With SevenNet-0 (machine-learned potential), we obtain for AgO4Re in I41/a, no. 88 a unit cell volume of 360.8 Å³ and a number of formula units Z of 4.
Calculations on In6Pd6Pr in P6/mmm, no. 191 with r2SCAN+rVV10 yield a unit cell volume of 247.7 Å³ and a number of atoms in the cell of 13.
With DFT-PBEsol, we obtain for CuPd2Sn in Pmma, no. 51 a volume of the conventional unit cell of 241.8 Å³ and a number of atoms in the cell of 16.
Calculations on Cu2MgSe2SiTe2 in Fmm2, no. 42 with DFT-PBEsol yield a volume of the unit cell (32 atoms) of 776.9 Å³ and a volume per atom of 24.28 Å³.
With DFT-PBEsol, we obtain for NbW3 in Fm-3m, no. 225 a cell volume V (16 atoms) of 256.6 Å³.
With DFT-r2SCAN, we obtain for La4NiZn3 in P4/mmm, no. 123 a cell volume V of 202.6 Å³ and a number of atoms in the cell of 8.
With PBE+D3(BJ), we obtain for wurtzite ZnO in P63mc a volume of the conventional unit cell of 48.27 Å³, a number of atoms in the cell of 4 and a volume per atom of 12.07 Å³.
With DFT-r2SCAN, we obtain for AlLi3P2 in Cmce, no. 64 a volume of the unit cell of 782.9 Å³, a number of atoms in the cell of 48 and a volume per atom of 16.31 Å³.
Calculations on CsIO3 in R3m, no. 160 with PET-OMAD-S (machine-learned potential) yield a conventional cell volume (hexagonal axes) of 292.9 Å³ and a number of formula units Z of 3.
With DFT-PBEsol, we obtain for Hg2MgO3 in P-3m1, no. 164 a unit cell volume of 75.55 Å³ and a number of formula units Z of 1.
Calculations on Ag2LiSb in Fm-3m, no. 225 with PET-MAD-S 1.6 (machine-learned potential) yield a cell volume V of 302.1 Å³, a number of atoms in the cell of 16 and a volume per atom of 18.88 Å³.
With DFT (LDA), we obtain for O4Rb2SbTl in Imm2, no. 44 a unit cell volume of 334.0 Å³, a number of atoms in the cell of 16 and a volume per atom of 20.87 Å³.
Calculations on GeIrMoSi in Cmmm, no. 65 with optPBE-vdW yield a cell volume V (16 atoms) of 231.7 Å³.
With rev-vdW-DF2, we obtain for PbSn3Te4 in Pm-3m, no. 221 a unit cell volume (8 atoms) of 274.1 Å³.
With PET-OMat-S (machine-learned potential), we obtain for FeNi4Pd4 in I4/mmm, no. 139 a unit cell volume (18 atoms) of 235.2 Å³.
With DFT-r2SCAN, we obtain for AuZn3 in P63/mmc, no. 194 a cell volume V (Z = 2) of 128.9 Å³ and a volume per atom of 16.11 Å³.
With DFT-PBEsol, we obtain for MnNi3Se2Te2 in Cmm2, no. 35 a volume of the unit cell of 318.7 Å³ and a number of atoms in the cell of 16.
With DFT-PBEsol, we obtain for O8Si3Ti in P3m1, no. 156 a cell volume V (Z = 1) of 225.2 Å³.
With DFT-PBE, we obtain for Co7Mg6 in R-3m, no. 166 a volume of the unit cell (hexagonal axes, 39 atoms) of 563.2 Å³ and a volume per atom of 14.44 Å³.
Calculations on AgCsNpS3 in Cmcm, no. 63 with DFT-PBEsol yield a unit cell volume (24 atoms) of 626.9 Å³.
Calculations on SnSi7 in I-42m with GFN1-xTB (tight binding) yield a cell volume V of 366.7 Å³ and a number of atoms in the cell of 16.
With r2SCAN+rVV10, we obtain for CdGa4Sb4Se in Cm, no. 8 a unit cell volume (Z = 2) of 569.0 Å³.
With r2SCAN+U+rVV10, we obtain for Mo2O15W3 in P21/m, no. 11 a volume of the conventional unit cell of 490.0 Å³ and a number of formula units Z of 2.
With DFT-PBEsol, we obtain for MnPd6Pt2 in C2/m, no. 12 (remark: not the ground state) a unit cell volume of 260.9 Å³ and a number of formula units Z of 2.